1. boron monoselenide (BSe), neutral boron-site vacancy (V_B) in a sheet, supercell size: 36 atoms: r²SCAN height between the outermost atoms 3.779 Å, largest shift of a host atom 1.629 Å